DFT results

crystal & symmetry & system & method & remark & result \\
\hline
Ti2Ag3 & P4/nmm & - & PET-OMat-S (machine-learned potential) & - & lowest q = 0 optical phonon frequency ν$_{opt}$ (minus sign if imaginary) 62.29 1/cm \\
hexagonal lithium copper selenide LiCuSe & P6$_{3}$/mmc, #194 & - & SevenNet-l3i5 (machine-learned potential) & - & cell volume per atom 17 A^3/atom \\
rutile SnO2 & P42/mnm & Ga on Sn's site next to Zn on Sn's site & HSE06 hybrid DFT & the host may rearrange around Ga_Sn–Zn_Sn(0); shallow levels aren't counted & highest stable q 0 e \\
monoclinic yttrium zinc rhodium oxide Y$_{2}$ZnRhO$_{6}$ & P2$_{1}$/c, #14 & - & r2SCAN meta-GGA & - & energy above hull (E$_{hull}$) 39 meV/atom; cohesion energy 5.75 eV atom⁻¹; ρ$_{calc}$ 6.43 g cm⁻³ \\